First-principles data

Compound; Space group; System; Functional; Remark; Seebeck coefficient at 300 K (doping 1e+18 per cm³) [μV/K]; Seebeck coefficient at 300 K (doping 1e+19 per cm³) [μV/K]; Seebeck coefficient at 300 K (doping 1e+20 per cm³) [μV/K]; Seebeck coefficient at 300 K (doping 1e+21 per cm³) [μV/K]
caesium metaborate (CsBO2); R-3c; holes in the valence band; HSE06 with spin–orbit coupling; The holes are so heavy that they may hop rather than move in bands, which the calculation assumes; 760; 562; 363; 164
CaAgSeF; P4/nmm; holes; HSE06 with spin–orbit coupling; -; 556; 360; 185; 81